Mg3RhGa3 in C2/m was studied in r2SCAN meta-GGA, where its L* equals 84, its color coordinate a* equals 2, its CIELAB b* equals 0.00 and its C*ab equals 2.
Within r2SCAN meta-GGA, MgPt2Cu in P4/mmm is found to have a L* of 80, a color coordinate a* of 2, a CIELAB b* of 2 and a C*ab of 3.
Within r2SCAN meta-GGA, BiPt₆Pd₅ in Immm, no. 71 is found to have a L* of 86, a color coordinate a* of 0.00, a CIELAB b* of 4 and a C*ab of 4.
Within r2SCAN meta-GGA, NiYbGe₂ in Immm, no. 71 is found to have a L* of 75, a color coordinate a* of 2, a CIELAB b* of 4 and a C*ab of 5.
Within r2SCAN meta-GGA, Sr2CoRu3Si4 in P-4m2 is found to have a L* of 70, a color coordinate a* of -3, a CIELAB b* of 1 and a C*ab of 3.
Within r2SCAN meta-GGA, BiZr₂Sc in Cmcm, no. 63 is found to have a L* of 74, a color coordinate a* of -2, a CIELAB b* of 1 and a C*ab of 2.
Al₅Sc₃ in Cmcm, no. 63 was studied in r2SCAN meta-GGA, where its L* equals 78, its color coordinate a* equals -1, its CIELAB b* equals 4 and its C*ab equals 4.
Within r2SCAN meta-GGA, SnAuY₂ in Amm2, no. 38 is found to have a L* of 76, a color coordinate a* of -3, a CIELAB b* of 9 and a C*ab of 10.
Within r2SCAN meta-GGA, Cu₂Hf in P6/mmm, no. 191 is found to have a L* of 83, a color coordinate a* of -1, a CIELAB b* of 11 and a C*ab of 11.
Pt₉Zr₂Y in P4/mmm, no. 123 was studied in r2SCAN meta-GGA, where its L* equals 80, its color coordinate a* equals 3, its CIELAB b* equals -4 and its C*ab equals 5.
Ti4Co5In in P4/mmm was studied in r2SCAN meta-GGA, where its L* equals 76, its color coordinate a* equals 1, its CIELAB b* equals -4 and its C*ab equals 4.
Within r2SCAN meta-GGA, Zn₃Cu₄Ni in C2/m, no. 12 is found to have a L* of 87, a color coordinate a* of -1, a CIELAB b* of 5 and a C*ab of 6.
ZnPtMg₃ in Pmmn, no. 59 was studied in r2SCAN meta-GGA, where its L* equals 90, its color coordinate a* equals -1, its CIELAB b* equals 6 and its C*ab equals 7.
AlPt₄Sc₂Si in Amm2, no. 38 was studied in r2SCAN meta-GGA, where its L* equals 75, its color coordinate a* equals -1, its CIELAB b* equals 0.00 and its C*ab equals 1.
Ti2CuBi3 in P-4m2 was studied in r2SCAN meta-GGA, where its L* equals 80, its color coordinate a* equals -3, its CIELAB b* equals -1 and its C*ab equals 3.
ordered BaAg₂Sn₁.₅Ge₀.₅ in P4̄m2, no. 115 was studied in r2SCAN meta-GGA, where its L* equals 72, its color coordinate a* equals 12, its CIELAB b* equals 5 and its C*ab equals 13.
In₄Ni₄Y₃ in Immm, no. 71 was studied in r2SCAN meta-GGA, where its L* equals 79, its color coordinate a* equals 0.00, its CIELAB b* equals -2 and its C*ab equals 2.
InPtMg₆ in R3̄m, no. 166 was studied in r2SCAN meta-GGA, where its L* equals 89, its color coordinate a* equals 0.00, its CIELAB b* equals 2 and its C*ab equals 2.
Al₄Rh₅Mg in P4/mmm, no. 123 was studied in r2SCAN meta-GGA, where its L* equals 76, its color coordinate a* equals 1, its CIELAB b* equals 3 and its C*ab equals 3.
Y5ZnSe4 in I4/m was studied in r2SCAN meta-GGA, where its L* equals 67, its color coordinate a* equals 2, its CIELAB b* equals 8 and its C*ab equals 8.
Cr₃MnCu₂O₈ in R3̄m, no. 166 was studied in r2SCAN+U, where its L* equals 49, its color coordinate a* equals 5, its CIELAB b* equals 0.00 and its C*ab equals 5.
Within r2SCAN meta-GGA, Ga₅CuRh₄ in P4/mmm, no. 123 is found to have a L* of 78, a color coordinate a* of -3, a CIELAB b* of 5 and a C*ab of 6.
Ga₄Mg₇Sr₃ in C2/m, no. 12 was studied in r2SCAN meta-GGA, where its L* equals 81, its color coordinate a* equals 0.00, its CIELAB b* equals -2 and its C*ab equals 2.
Within r2SCAN meta-GGA, CuPtNi in I4mm, no. 107 is found to have a L* of 86, a color coordinate a* of -2, a CIELAB b* of 7 and a C*ab of 7.
Within r2SCAN meta-GGA, Zn₂Au₈Pd in C2/m, no. 12 is found to have a L* of 84, a color coordinate a* of 2, a CIELAB b* of 11 and a C*ab of 11.
Al₂PtNi₂CoMn₂ in P4̄m2, no. 115 was studied in r2SCAN meta-GGA, where its L* equals 74, its color coordinate a* equals -4, its CIELAB b* equals 7 and its C*ab equals 8.
Zn₄AgLa₂Si₃ in P4̄m2, no. 115 was studied in r2SCAN meta-GGA, where its L* equals 79, its color coordinate a* equals -1, its CIELAB b* equals 0.00 and its C*ab equals 1.
CoNi in P-6m2 was studied in r2SCAN meta-GGA, where its L* equals 88, its color coordinate a* equals -4, its CIELAB b* equals 2 and its C*ab equals 5.
La3Au4Al7 in C2/m was studied in r2SCAN meta-GGA, where its L* equals 81, its color coordinate a* equals -1, its CIELAB b* equals 3 and its C*ab equals 3.
Within r2SCAN meta-GGA, Sn₂Pd₃ in Ibam, no. 72 is found to have a L* of 81, a color coordinate a* of 0.00, a CIELAB b* of 2 and a C*ab of 2.
Within r2SCAN meta-GGA, Ni₉TaTi₂ in P4/mmm, no. 123 is found to have a L* of 84, a color coordinate a* of 5, a CIELAB b* of -3 and a C*ab of 6.
Al₁₂Mo in Im3̄, no. 204 was studied in r2SCAN meta-GGA, where its L* equals 87, its color coordinate a* equals 1, its CIELAB b* equals -1 and its C*ab equals 1.